DFT results

SrAu2PdGe (Imm2) by r2SCAN+SOC → density of states N(E) averaged over approximately EF ± 0.2 eV 0.448 states/eV per atom
EuCO3 (Pnma) by r2SCAN shifted to the HSE06 gap → index of refraction for a-polarized light (589 nm) 1.79, real part of the refractive index for E ∥ b at 589 nm 1.90, refractive index at 589 nm for light polarized along c 1.91
Mg2HgSe3 (Cc) by HSE06 with spin-orbit coupling → difference between the direct and fundamental band gaps (HSE06+SOC) 0.00 eV, Eg(HSE06) − Eg(HSE06+SOC) 0.11 eV
ordered Si0.5Ge0.375Sn0.125 (Cm), -1% (001) biaxial strain by r²SCAN → lowest optical phonon frequency at Γ (imaginary shown as negative) 33.27 cm⁻¹
ThPtAl (P-62m) by r²SCAN → real part of the dielectric function at 633 nm -0.20, ε2 at 633 nm 24
LaIrB (P21/c) by GGA-PBEsol → enthalpy of formation -0.65 eV atom⁻¹
ZnSe(100)/SrS2(112) by r2SCAN+rVV10 with HSE06 band edges → valence band offset of ZnSe with respect to SrS2 -0.346 eV, conduction band offset of ZnSe with respect to SrS2 -0.380 eV
C16H6O8Pb2 (C2/m) by r2SCAN+rVV10 → second-order elastic constant C44 14.0 GPa, second-order elastic constant C55 15.4 GPa, second-order elastic constant C66 7.3 GPa, second-order elastic constant C15 -1.3 GPa, second-order elastic constant C25 -1.4 GPa, second-order elastic constant C35 27.0 GPa
Pb3Hg2S4Te (R3m), at 6 GPa by TM → calculated band-gap energy 0.00 eV
FeCoPt2 (I4/mmm) by r2SCAN + SOC → Co orbital magnetic moment (spin quantization axis along c) 0.079 Bohr magnetons
NbBr4 (C2/m), temperature: 600 K by r2SCAN+rVV10 → frequency at which the normalised accumulated lattice thermal conductivity reaches 50% 35 cm⁻¹, frequency at which the normalised accumulated lattice thermal conductivity reaches 90% 134 cm⁻¹
LaCu2PuO2Te2 (P4mm) by r²SCAN → electron effective mass mn* (density of states) 18 m_0, effective conduction band density of states (300 K) 2e+21 per cm³, gap to the next-higher conduction band in the same spin channel 0.07 eV, hole effective mass mp* 0.94 m_0, density of states effective mass of holes 2.6 m_0, hole effective density of states (Nv) at 300 K 1.1e+20 per cm³
SrTeSe2 (P1) by HSE → calculated minimum direct band gap 1.16 eV, calculated direct gap Eg,dir with spin-orbit coupling included 1.14 eV
Ba3As2P (P-62m), hole transport by HSE06 + SOC → Seebeck coefficient α for a doping density of 1e+18/cm³ at 900 K -50 uV/K, Seebeck coefficient α for a doping density of 1e+19/cm³ at 900 K 513 uV/K, Seebeck coefficient α for a doping density of 1e+20/cm³ at 900 K 342 uV/K, Seebeck coefficient α for a doping density of 1e+21/cm³ at 900 K 181 uV/K
LiAuThTe3 (Cmcm) by HSE → calculated band-gap energy 0.98 eV
pyrophanite (MnTiO3) (R-3) by r2SCAN+U → Mn-site Vzz 1.06 ×10²¹ V/m², Mn-site field-gradient asymmetry parameter 0.00, magnitude of CQ(Mn) 8.42 MHz, highest NQR transition frequency for Mn 2.53 MHz, Ti-site Vzz 2.58 ×10²¹ V/m², Ti-site field-gradient asymmetry parameter 0.00